DFT results

Q: What does r2SCAN+rVV10 give for MgKI2Cl [P2_1/m, no. 11]?
A: The K 3p PDOS per atom integrated over occupied states is 6.0, the potassium 3p band centre (filled states only, valence band top at zero) is -12.41 eV, the I 5p PDOS per atom integrated over occupied states is 5.7, the iodine 5p band centre (filled states only, valence band top at zero) is -1.33 eV, the Cl 3p PDOS per atom integrated over occupied states is 5.8 and the chlorine 3p band centre (filled states only, valence band top at zero) is -1.92 eV.

Task: estimate the r2SCAN meta-GGA result for Zn4Cu4Sc [I4/mmm, no. 139].
Answer: ħω_p (intraband, unscreened) 6.13 eV, minimum Drude plasma frequency over polarization directions 5.41 eV, lowest plasmon frequency 11.68 eV, plasmonic quality factor −ε1/ε2 at 633 nm 0.70, opaque-surface solar absorptance α_sol 30 % and luminous transmittance of a 10 nm thick film 25 %

Task: estimate the r2SCAN meta-GGA result for Zn6IrRu [Pmm2, no. 25].
Answer: principal component of the electric field gradient at the ruthenium site -2.15 ×10²¹ V/m², absolute value of eQV_zz/h at the ruthenium nucleus 23.9 MHz and highest Ru NQR frequency 6.67 MHz

Task: estimate the r2SCAN meta-GGA result for Na14LiCuSi16O16N16 [P1].
Answer: incompressibility 109 GPa

Q: What does r2SCAN+rVV10 give for ordered SnTe0.8S0.2 [I4/mmm, no. 139]?
A: The reflectance at 450 nm is 68 %, the reflectance at 550 nm is 71 %, the reflectance at 633 nm is 72 % and the reflectance at 650 nm is 71 %.

Q: What does DFT (PBEsol) give for Pt6Ba2Si [C2/m, no. 12]?
A: The lowest optical phonon frequency at Γ (imaginary shown as negative) is 57.24 cm-1.

Task: estimate the r2SCAN+rVV10 result for InCrTe2 [P-3m1].
Answer: principal component of the electric field gradient at the indium site -2.13 ×10²¹ V/m², ηQ(In) 0.00, absolute value of eQV_zz/h at the indium nucleus 39.8 MHz, highest In NQR frequency 6.63 MHz, principal component of the electric field gradient at the chromium site 1.08 ×10²¹ V/m² and ηQ(Cr) 0.00

Q: What does r2SCAN with HSE06 band edges give for oxygen-site nitrogen (N_O) in YScO3 (yttrium scandate) [Ibca, no. 73] (site (0.12, 0.11, 0.16), multiplicity 16, Wyckoff letter f)?
A: The (3+/2+) level relative to the valence band maximum is 1.14 eV, the (3+/2+) level's depth below the conduction band minimum is 4.48 eV, the acceptor ionization energy (0/1−) is 2.42 eV and the (0/1−) level's depth below the conduction band minimum is 3.20 eV.

Q: What does r2SCAN+rVV10 with HSE06 band edges give for the SnS2/ZrSSe vdW heterojunction (remark: this method failed a lab check: barrier for holes)?
A: The VBO (ZrSSe relative to SnS2) is 1.057 eV.

Q: What does r2SCAN+U give for Mn3Sr4O10 [Cmce, no. 64]?
A: The formation energy relative to the convex hull is 4 meV/atom and the ρ_calc is 5.24 g/cm^3.

Q: What does r2SCAN meta-GGA give for Cu6Ni6Sr [Immm, no. 71]?
A: The width of the hyperbolic frequency range is 0.00 eV and the mean imaginary part of the interband dielectric function from 800 to 2500 nm is 41.

Task: estimate the DFT-LDA result for ZnCdTe2 [P-4m2].
Answer: mh* (harmonic average over directions) 0.146 m_0

Q: What does r2SCAN with HSE06 band edges give for an oxygen monovacancy (V_O) in Ba6SrZrB6O18 [R-3, no. 148] (Wyckoff position 18f (0.01, 0.26, 0.2), at the chemical potential limit most favorable to the defect)?
A: The formation energy at the VBM for charge state +2 is -5.42 eV, the formation energy at the VBM for charge state +1 is -1.26 eV, the formation energy at the VBM for charge state 0 is 2.00 eV and the formation energy at the VBM for charge state -1 is 7.33 eV.

Task: estimate the r2SCAN meta-GGA result for Au3Sr2Ba3 [Cm, no. 8].
Answer: formation energy from the elements -0.56 eV atom⁻¹

Task: estimate the r2SCAN+rVV10 result for Sr3Lu4O9 [R-3].
Answer: formation energy from the elements -3.53 eV atom⁻¹

Q: What does r2SCAN meta-GGA give for CdBeGe2P4 [I-4, no. 82]?
A: The maximum phonon frequency is 529 cm-1, the zone-center wavenumber νLO of the highest longitudinal mode is 529 cm-1, the ⟨ωph⟩ is 272 cm-1, the equivalent Debye temperature for the first phonon frequency moment is 522 K, the largest phonon band gap is 90 cm-1 and the zero-point vibrational energy is 50.6 meV/atom.